Calculated properties

We ran DFT (r2SCAN) on monoclinic Na2VO2 in C2/m and found that its unit cell volume (Z = 4) is 275.8 Å³.

We ran AM05 on tetragonal CaNi2Zn2 in I4/mmm and found that its unit cell volume is 159.5 Å³, its number of formula units Z is 2 and its volume per atom is 15.95 Å³.

We ran r2SCAN+rVV10 on monoclinic SiP in C2/m and found that its unit cell volume is 497.0 Å³ and its number of formula units Z is 12.

When triclinic V2MoSiO6 in P1 is calculated with r2SCAN+U, the unit cell volume is 100.0 Å³, the number of formula units Z is 1 and the volume per atom is 10.00 Å³.

When tetragonal Pd8In2S in P4/mmm is calculated with DFT (r2SCAN), the unit cell volume (Z = 1) is 174.1 Å³.

We ran PET-MAD-S 1.6 (machine-learned potential) on HfMg5 in Cmmm and found that its unit cell volume is 264.0 Å³, its number of atoms in the cell is 12 and its volume per atom is 22.00 Å³.

We ran SevenNet-l3i5 (machine-learned potential) on orthorhombic YSn in Cmcm and found that its unit cell volume is 222.6 Å³ and its number of formula units Z is 4.

When monoclinic In2Ga2P2SbAs in P2 is calculated with hybrid DFT (HSE06), the unit cell volume is 205.6 Å³ and the number of atoms in the cell is 8.

We ran DFT (r2SCAN) on tetragonal Hf4Ge4SeS3 in I4mm and found that its unit cell volume (24 atoms) is 426.0 Å³.

When tetragonal Pd5AuIn2 in I4/mmm is calculated with PET-OMAD-S (machine-learned potential), the unit cell volume is 254.8 Å³, the number of atoms in the cell is 16 and the volume per atom is 15.92 Å³.

We ran DFT (r2SCAN) on orthorhombic Mg2TiPd3 in Cmmm and found that its unit cell volume (24 atoms) is 379.9 Å³.

When orthorhombic Hf4NbMoN6 in Amm2 is calculated with DFT (r2SCAN), the unit cell volume is 268.5 Å³, the number of atoms in the cell is 24 and the volume per atom is 11.19 Å³.

When hexagonal SiC in P-6m2 is calculated with DFT (PBEsol), the unit cell volume is 18.00 Å³ and the number of atoms in the cell is 2.

We ran DFT (r2SCAN) on hexagonal PrAuPb in P63/mmc and found that its unit cell volume is 161.2 Å³ and its number of formula units Z is 2.

We ran PET-MAD-S 1.6 (machine-learned potential) on monoclinic InGaN2 in Cm and found that its unit cell volume is 319.4 Å³, its number of atoms in the cell is 24 and its volume per atom is 13.31 Å³.

When tetragonal SrTiSb in I4/mmm is calculated with hybrid DFT (HSE06) (remark: doubtful: a missing or small moment may come from starting with too little spin, or none), the unit cell volume is 331.4 Å³ and the number of atoms in the cell is 12.

When rhombohedral MoBO3 in R-3c is calculated with DFT (r2SCAN), the unit cell volume (hexagonal axes) is 300.6 Å³ and the number of formula units Z is 6.

We ran DFT (PBEsol) on trigonal CuAu2PdIn in P3m1 and found that its unit cell volume is 88.38 Å³, its number of formula units Z is 1 and its volume per atom is 17.68 Å³.

When monoclinic Na2CdS2 in C2/m is calculated with DFT (r2SCAN), the unit cell volume (10 atoms) is 230.9 Å³.

We ran hybrid DFT (HSE06) on rhombohedral CaHgO2 in R-3m and found that its unit cell volume (hexagonal axes) is 209.6 Å³ and its number of formula units Z is 3.

When tetragonal Cs2BrClF2 in I4mm is calculated with DFT (r2SCAN), the unit cell volume is 360.6 Å³, the number of formula units Z is 2 and the volume per atom is 30.05 Å³.

When tetragonal RhPtCoAl3 in P4mm is calculated with DFT (PBEsol), the unit cell volume (Z = 1) is 77.70 Å³.

We ran mBEEF on TaVCrRu in P4mm and found that its unit cell volume (Z = 1) is 54.89 Å³ and its volume per atom is 13.72 Å³.

We ran SevenNet-0 (machine-learned potential) on orthorhombic CaPbGeO4 in Fdd2 and found that its unit cell volume is 872.3 Å³ and its number of formula units Z is 8.

When tetragonal Ir3Ga in P4/mmm is calculated with vdW-DF-cx, the unit cell volume (Z = 1) is 56.54 Å³.

When orthorhombic Pt5Al3 in Pbam is calculated with PET-OMAD-S (machine-learned potential), the unit cell volume is 229.8 Å³, the number of atoms in the cell is 16 and the volume per atom is 14.36 Å³.

When cubic PtNiSi in F-43m is calculated with vdW-DF-cx, the unit cell volume (Z = 4) is 173.5 Å³.

We ran TPSS on elpasolite Cs2NaInF6 and found that its unit cell volume (40 atoms) is 733.5 Å³.

When HgPbSe2 in P-4m2 is calculated with hybrid DFT (HSE06), the unit cell volume is 138.4 Å³, the number of formula units Z is 1 and the volume per atom is 34.60 Å³.

When tetragonal CaScSb in P4/nmm is calculated with DFT (r2SCAN), the unit cell volume (Z = 2) is 164.1 Å³ and the volume per atom is 27.35 Å³.

When TiSiN2O in Cc is calculated with MACE-MPA-0+D3(BJ) (machine-learned potential) (remark: doubtful: it relaxed to a cell whose proportions differ from the given one's by over 8%), the unit cell volume (20 atoms) is 267.7 Å³.

We ran hybrid DFT (HSE06) on trigonal ZrTiMo in P3m1 and found that its unit cell volume is 53.95 Å³ and its number of atoms in the cell is 3.